DFT results

* KCdIn6 intermetallic in P4/mmm: r²SCAN reflectance (450 nm) 65 %, reflectance (550 nm) 65 %, reflectance (633 nm) 67 %, reflectance (650 nm) 68 %
* Mg2ZnIn in P4/mmm: r²SCAN electrons per atom (filled shells, Zn 3d) 10, band centre from the Fermi level (filled shells, Zn 3d) -7.53 eV, electrons per atom (filled shells, In 5s) 1.7, band centre from the Fermi level (filled shells, In 5s) -5.73 eV, electrons per atom (filled shells, In 5p) 3.5, band centre from the Fermi level (filled shells, In 5p) -2.86 eV